First-principles data

Compound & Space group & System & Functional & Electronic heat capacity coefficient γ [mJ/(mol K²)] \\
\hline
V3Cr4W & Im-3m & - & PBEsol+DMFT & 14.120 \\
Ti$_{3}$Au$_{2}$In & #123 & - & PBEsol+DMFT & 26.742 \\
Ca2Rh3As & R-3m & +0.5% biaxial strain in the (0001) plane & PBEsol+DMFT & 8.556 \\
W2MoB2 & P4/mbm & - & PBEsol+DMFT & 4.870 \\
CoAl$_{6}$Ge$_{2}$ & #174 & uniaxial [11$\bar{2}$0] strain of -4.5%, laterally clamped & PBEsol+DMFT & 7.011 \\
Rh3Co & Pm-3m & - & PBEsol+DMFT & 25.212 \\
1T-VTe2 & P-3m1 & +3% biaxial strain in the (0001) plane & PBEsol+DMFT & 20.367 \\
TiGeAs & I4mm & - & PBEsol+DMFT & 2.784 \\